Computed values

With r²SCAN, we obtain for Th$_3$SnN$_3$ (C2/m, No. 12) an elastic constant (C11) of 158 GPa, an elastic constant (C12) of 87.8 GPa, an elastic constant (C13) of 72.7 GPa, an elastic constant (C22) of 174 GPa, an elastic constant (C23) of 85.6 GPa and an elastic constant (C33) of 144 GPa.
With r2SCAN+rVV10, we obtain for Zr(0001) on Ta(110) a work of separation of 4.14 J/m², a shortest distance across of 2.73 Å and a contact potential of -0.571 eV.